Simulation summary

α-YPS [P-1] was studied in r²SCAN, where its vibrational free energy at 50 K equals 84 meV per atom, its vibrational free energy at 100 K equals 83 meV per atom, its vibrational free energy at 200 K equals 76 meV per atom, its vibrational free energy at 298 K equals 62 meV per atom, its vibrational free energy at 600 K equals -13 meV per atom and its vibrational free energy at 1000 K equals -165 meV per atom.
Within r²SCAN, Ba$_5$Er$_8$Zn$_4$O$_{21}$ [I4/m] is found to have a vibrational free energy at 50 K of 51 meV per atom, a vibrational free energy at 100 K of 48 meV per atom, a vibrational free energy at 200 K of 36 meV per atom, a vibrational free energy at 298 K of 14 meV per atom, a vibrational free energy at 600 K of -91 meV per atom and a vibrational free energy at 1000 K of -287 meV per atom.
Within r²SCAN, RuP2O7 [P-1] is found to have a vibrational free energy at 50 K of 97 meV per atom, a vibrational free energy at 100 K of 96 meV per atom, a vibrational free energy at 200 K of 90 meV per atom, a vibrational free energy at 298 K of 78 meV per atom, a vibrational free energy at 600 K of 11 meV per atom and a vibrational free energy at 1000 K of -127 meV per atom.
Within r²SCAN, Sr3Ga2N4 [C2/c] is found to have a vibrational free energy at 50 K of 52 meV per atom, a vibrational free energy at 100 K of 50 meV per atom, a vibrational free energy at 200 K of 38 meV per atom, a vibrational free energy at 298 K of 17 meV per atom, a vibrational free energy at 600 K of -87 meV per atom and a vibrational free energy at 1000 K of -281 meV per atom.